{"formula": "Pd3PtSe4", "sg": "P42/m", "xc": "r²SCAN", "elastic constant (C16) [GPa]": -12.2}
{"formula": "CuTe (001) on top of hexagonal BN (0001)", "xc": "r²SCAN+rVV10", "remark": "this method failed a lab check: work of separation", "work of separation [J/m²]": 0.315}
{"formula": "monoclinic In2GaAlTe4 (indium gallium aluminum telluride)", "sg": "C2", "case": "CB electrons", "xc": "HSE06 + SOC", "Seebeck coefficient at 300 K (doping 1e+18 per cm³) [μV/K]": -554, "Seebeck coefficient at 300 K (doping 1e+19 per cm³) [μV/K]": -361, "Seebeck coefficient at 300 K (doping 1e+20 per cm³) [μV/K]": -195, "Seebeck coefficient at 300 K (doping 1e+21 per cm³) [μV/K]": -54}
{"formula": "trigonal Sn2PtS6 (tin platinum sulfide)", "sg": "P-3m1", "xc": "BEEF-vdW", "energy of formation [eV per atom]": -0.4}
{"formula": "triclinic Hg2CdMnO6 (mercury cadmium manganese oxide)", "sg": "P-1", "xc": "r²SCAN+U", "field gradient Vzz (Cd) [×10²¹ V/m²]": -4.49, "field gradient's asymmetry (Cd)": 0.77, "field gradient Vzz (Mn) [×10²¹ V/m²]": 8.66, "field gradient's asymmetry (Mn)": 0.22, "quadrupole coupling size (Mn) [MHz]": 69.1, "highest NQR line (Mn) [MHz]": 20.5}
{"formula": "monoclinic In2Sn3S7 (indium tin sulfide)", "sg": "P2_1/m", "xc": "HSE06 + SOC", "undoped Seebeck coefficient (600 K) [μV/K]": -165, "undoped Seebeck coefficient (900 K) [μV/K]": -96}
{"formula": "orthorhombic Ba2Fe2O5 (barium iron oxide)", "sg": "Imma", "xc": "r²SCAN+U shifted to the HSE06 gap", "refractive index at 589 nm (along a)": 2.23, "refractive index at 589 nm (along b)": 2.25, "refractive index at 589 nm (along c)": 2.22}
{"formula": "amorphous Se0.48Sb0.35Te0.12As0.05", "xc": "r²SCAN", "remark": "a learned potential made the glass", "static dielectric constant": 36.8}